First-principles data

According to r2SCAN+rVV10, the (310) facet of CuSc2Se4 (Fd-3m) has a work function of 5.5 eV.

According to r2SCAN+rVV10, niobium(V) fluoride (NbF5) (Pnma) has a theoretical band gap of 5.7 eV.